Calculated properties

Crystal	Symmetry	Functional	Result
CsCl-type MgTl	-	PBEsol	cell volume (2 atoms) 47.47 Å³; volume per atom 23.73 Å³
rhombohedral LaYSbBi	R3m, no. 160	PBEsol	unit-cell volume (hexagonal axes) 382.3 Å³; number of formula units Z 3; volume per atom 31.86 Å³
trigonal AgCuClBr	P3m1, no. 156	PBEsol	volume of the unit cell (4 atoms) 94.07 Å³
monoclinic PdNi₃	C2/m, no. 12	PBEsol	volume of the conventional unit cell (8 atoms) 92.54 Å³
orthorhombic Li₂FeVF₇	Imm2, no. 44	PBE+U	conventional cell volume (44 atoms) 572.4 Å³
monoclinic Mg₄CdTe₅	P2₁, no. 4	r²SCAN+rVV10	volume of the unit cell (20 atoms) 672.8 Å³
Ag2HgSnSTe3	Cm	LDA	unit cell volume (16 atoms) 466.9 Å³
trigonal AgCu₃In₂	P3m1, no. 156	SCAN	volume of the conventional unit cell 97.80 Å³; number of formula units Z 1; volume per atom 16.30 Å³